Computed values

Boltzmann equation in r2SCAN run on F8Hg2Sr (I422, tetragonal) finished: r2SCAN BTE mode-averaged phonon linewidth normalized by frequency at 300 K = 13.36 %